Computed values

Within r²SCAN, BaC6 (P63/mmc) is found to have an attenuation length at a wavelength of 30.4 nm from time-dependent DFT of 35.2 nm, an attenuation length at a wavelength of 58.4 nm from time-dependent DFT of 5.5 nm, a reflectance at a wavelength of 30.4 nm from time-dependent density functional theory of 1.27 % and a reflectance at a wavelength of 58.4 nm from time-dependent density functional theory of 17.1 %.